K2Li2SeTe (space group P4mm, No. 99), +2.4% [110] uniaxial strain, lateral dimensions fixed
functional: r2SCAN+D3(BJ)
static relative permittivity: 8.2

MnN2F4 (space group C2/m, No. 12)
functional: r2SCAN+U+rVV10 and HSE06
static relative permittivity: 4.2

FeRuTe4 (space group P2/m, No. 10)
functional: DFT (r2SCAN)
static relative permittivity: 25.9

Mg2CdZnSe4 (space group P-4m2, No. 115), under biaxial strain of +1% in the (110) plane
functional: DFT-PBEsol
static relative permittivity: 8.9

SrGeN2 (space group I-42d)
functional: DFT-PBEsol
static relative permittivity: 15.3

BaAl2O4 (barium monoaluminate) (space group C2, No. 5)
functional: DFT (r2SCAN)
remark: doubtful
static relative permittivity: 12.6

ZnMg3SeS3 (space group Pmm2, No. 25)
functional: DFT-PBEsol
static relative permittivity: 7.5

ScGeNbO6 (space group P42nm, No. 102)
functional: DFT (r2SCAN)
static relative permittivity: 28.5